First-principles data

* TeSe3O (P1), p-type transport: r2SCAN + SOC (remark: The undoped crystal's own electrons and holes change the coefficient by 10 μV/K or more up to 10¹⁸ per cm³ at 900 K, and the second set's often at heavier doping and lower temperature too. Those values hang on the gap, and on giving electrons and holes the same relaxation time. r2SCAN usually makes a gap too narrow. HSE06 gives these bands a gap of 1.97 eV) highest power factor over relaxation time (300 K) 9.9 ×10¹⁰ W/(m K² s), highest power factor over relaxation time (600 K) 15 ×10¹⁰ W/(m K² s), highest power factor over relaxation time (900 K) 15 ×10¹⁰ W/(m K² s)
* Sn(PF6)F (P1), holes: r2SCAN + SOC (remark: The holes are so heavy that they may hop rather than move in bands, which the calculation assumes) highest power factor over relaxation time (300 K) 6.4 ×10¹⁰ W/(m K² s), highest power factor over relaxation time (600 K) 7.7 ×10¹⁰ W/(m K² s), highest power factor over relaxation time (900 K) 9.0 ×10¹⁰ W/(m K² s)
* chalcopyrite cadmium silicon arsenide, p-type transport: HSE06 + SOC highest power factor over relaxation time (300 K) 11 ×10¹⁰ W/(m K² s), highest power factor over relaxation time (600 K) 35 ×10¹⁰ W/(m K² s), highest power factor over relaxation time (900 K) 55 ×10¹⁰ W/(m K² s)
* PbFCl-type strontium fluorochloride, free carriers (electrons): r2SCAN + SOC highest power factor over relaxation time (300 K) 3.3 ×10¹⁰ W/(m K² s), highest power factor over relaxation time (600 K) 9.3 ×10¹⁰ W/(m K² s), highest power factor over relaxation time (900 K) 18 ×10¹⁰ W/(m K² s)
* tungsten trioxide (WO3) (Pbcm), free carriers (electrons): HSE06 + SOC highest power factor over relaxation time (300 K) 13 ×10¹⁰ W/(m K² s), highest power factor over relaxation time (600 K) 28 ×10¹⁰ W/(m K² s), highest power factor over relaxation time (900 K) 42 ×10¹⁰ W/(m K² s)
* Cu2ZnSiTe2S2 (C2), electrons: HSE06 + SOC highest power factor over relaxation time (300 K) 5.8 ×10¹⁰ W/(m K² s), highest power factor over relaxation time (600 K) 22 ×10¹⁰ W/(m K² s), highest power factor over relaxation time (900 K) 43 ×10¹⁰ W/(m K² s)
* FeRuP4 (P2/m), p-type transport: r2SCAN + SOC (remark: The undoped crystal's own electrons and holes change the coefficient by 10 μV/K or more up to 10¹⁹ per cm³ at 600 K and up to 10²⁰ at 900 K, and the second set's often at heavier doping and lower temperature too. Those values hang on the gap, and on giving electrons and holes the same relaxation time. r2SCAN usually makes a gap too narrow. HSE06 gives these bands a gap of 1.11 eV) highest power factor over relaxation time (300 K) 20 ×10¹⁰ W/(m K² s), highest power factor over relaxation time (600 K) 51 ×10¹⁰ W/(m K² s), highest power factor over relaxation time (900 K) 72 ×10¹⁰ W/(m K² s)
* molybdenum trioxide (MoO3) (Pc), p-type transport: HSE06 + SOC highest power factor over relaxation time (300 K) 30 ×10¹⁰ W/(m K² s), highest power factor over relaxation time (600 K) 61 ×10¹⁰ W/(m K² s), highest power factor over relaxation time (900 K) 78 ×10¹⁰ W/(m K² s)
* sodium hexanitrorhodate(III) (Na3Rh(NO2)6) (R-3m), p-type transport: r2SCAN + SOC highest power factor over relaxation time (300 K) 22 ×10¹⁰ W/(m K² s), highest power factor over relaxation time (600 K) 28 ×10¹⁰ W/(m K² s), highest power factor over relaxation time (900 K) 28 ×10¹⁰ W/(m K² s)
* SrY2O4 (Pnma), electrons: r2SCAN + SOC highest power factor over relaxation time (300 K) 4.1 ×10¹⁰ W/(m K² s), highest power factor over relaxation time (600 K) 12 ×10¹⁰ W/(m K² s), highest power factor over relaxation time (900 K) 19 ×10¹⁰ W/(m K² s)
* Ga3O3(PO4) (R3m), p-type transport: HSE06 + SOC highest power factor over relaxation time (300 K) 25 ×10¹⁰ W/(m K² s), highest power factor over relaxation time (600 K) 39 ×10¹⁰ W/(m K² s), highest power factor over relaxation time (900 K) 40 ×10¹⁰ W/(m K² s)
* BiSe2 (C2/m), electrons: HSE06 + SOC highest power factor over relaxation time (300 K) 8.2 ×10¹⁰ W/(m K² s), highest power factor over relaxation time (600 K) 20 ×10¹⁰ W/(m K² s), highest power factor over relaxation time (900 K) 30 ×10¹⁰ W/(m K² s)
* NbRuP (Pnma), free carriers (electrons): HSE06 + SOC highest power factor over relaxation time (300 K) 0.21 ×10¹⁰ W/(m K² s), highest power factor over relaxation time (600 K) 0.50 ×10¹⁰ W/(m K² s), highest power factor over relaxation time (900 K) 0.86 ×10¹⁰ W/(m K² s)
* PdSnSe4 (C2/m), free carriers (electrons): r2SCAN + SOC (remark: The undoped crystal's own electrons and holes change the coefficient by 10 μV/K or more up to 10¹⁹ per cm³ at 300 K, up to 10²⁰ at 600 K and up to 10²⁰ at 900 K, and the second set's often at heavier doping and lower temperature too. Those values hang on the gap, and on giving electrons and holes the same relaxation time. r2SCAN usually makes a gap too narrow. HSE06 gives these bands a gap of 0.32 eV) highest power factor over relaxation time (300 K) 23 ×10¹⁰ W/(m K² s), highest power factor over relaxation time (600 K) 60 ×10¹⁰ W/(m K² s), highest power factor over relaxation time (900 K) 81 ×10¹⁰ W/(m K² s)
* CsSb2F7 (C2/c), holes: r2SCAN + SOC highest power factor over relaxation time (300 K) 5.4 ×10¹⁰ W/(m K² s), highest power factor over relaxation time (600 K) 8.9 ×10¹⁰ W/(m K² s), highest power factor over relaxation time (900 K) 10 ×10¹⁰ W/(m K² s)
* thallium tetrafluoroaluminate (TlAlF4) (C2/c), p-type transport: HSE06 + SOC (remark: The holes are so heavy that they may hop rather than move in bands, which the calculation assumes) highest power factor over relaxation time (300 K) 22 ×10¹⁰ W/(m K² s), highest power factor over relaxation time (600 K) 31 ×10¹⁰ W/(m K² s), highest power factor over relaxation time (900 K) 33 ×10¹⁰ W/(m K² s)
* CaZn3(CO3)4 (R32), free carriers (electrons): r2SCAN + SOC highest power factor over relaxation time (300 K) 8.8 ×10¹⁰ W/(m K² s), highest power factor over relaxation time (600 K) 22 ×10¹⁰ W/(m K² s), highest power factor over relaxation time (900 K) 33 ×10¹⁰ W/(m K² s)
* Cu2ZrSeS2 (C2/m), p-type transport: HSE06 + SOC highest power factor over relaxation time (600 K) 23 ×10¹⁰ W/(m K² s), highest power factor over relaxation time (900 K) 38 ×10¹⁰ W/(m K² s)
* AuO (C2/c), holes: HSE06 + SOC highest power factor over relaxation time (300 K) 18 ×10¹⁰ W/(m K² s), highest power factor over relaxation time (600 K) 34 ×10¹⁰ W/(m K² s), highest power factor over relaxation time (900 K) 46 ×10¹⁰ W/(m K² s)
* ZnBeSe2 (I-42d), p-type transport: HSE06 + SOC highest power factor over relaxation time (300 K) 7.1 ×10¹⁰ W/(m K² s), highest power factor over relaxation time (600 K) 24 ×10¹⁰ W/(m K² s), highest power factor over relaxation time (900 K) 50 ×10¹⁰ W/(m K² s)
* IrAsP (P21/c), free carriers (electrons): r2SCAN + SOC (remark: The undoped crystal's own electrons and holes change the coefficient by 10 μV/K or more up to 10¹⁸ per cm³ at 900 K, and the second set's often at heavier doping and lower temperature too. Those values hang on the gap, and on giving electrons and holes the same relaxation time. r2SCAN usually makes a gap too narrow. HSE06 gives these bands a gap of 1.30 eV) highest power factor over relaxation time (300 K) 4.4 ×10¹⁰ W/(m K² s), highest power factor over relaxation time (600 K) 20 ×10¹⁰ W/(m K² s), highest power factor over relaxation time (900 K) 37 ×10¹⁰ W/(m K² s)
* Ge3(PO4)F3 (P1), free carriers (electrons): HSE06 + SOC highest power factor over relaxation time (300 K) 14 ×10¹⁰ W/(m K² s), highest power factor over relaxation time (600 K) 29 ×10¹⁰ W/(m K² s), highest power factor over relaxation time (900 K) 33 ×10¹⁰ W/(m K² s)
* Ba6SrZr(BO3)6 (R-3), free carriers (electrons): r2SCAN + SOC (remark: The electrons are so heavy that they may hop rather than move in bands, which the calculation assumes) highest power factor over relaxation time (300 K) 1.8 ×10¹⁰ W/(m K² s), highest power factor over relaxation time (600 K) 1.4 ×10¹⁰ W/(m K² s), highest power factor over relaxation time (900 K) 1.1 ×10¹⁰ W/(m K² s)
* SbAsS3 (Pnma), free carriers (electrons): r2SCAN + SOC highest power factor over relaxation time (300 K) 13 ×10¹⁰ W/(m K² s), highest power factor over relaxation time (600 K) 38 ×10¹⁰ W/(m K² s), highest power factor over relaxation time (900 K) 57 ×10¹⁰ W/(m K² s)